First-principles data

| crystal | symmetry | theory | ω<sub>p</sub> [eV] | √⟨v_F²⟩ [×10⁵ m/s] | product of resistivity and mean free path [×10⁻¹⁶ Ω m²] | lowest Drude plasma frequency [eV] | maximum plasma frequency [eV] | best-axis ρλ [×10⁻¹⁶ Ω m²] |
|---|---|---|---|---|---|---|---|---|
| Au<sub>8</sub>Pt<sub>4</sub>Ca | I4/mmm, #139 | DFT-r2SCAN | 4.78 | 5.96 | 14.0 | 4.65 | 4.85 | 13.5 |